Simulation summary

Task: estimate the r²SCAN result for MnZnSb (P2₁/m).
Answer: unit cell volume 113.8 Å³, number of formula units Z 2 and volume per atom 18.96 Å³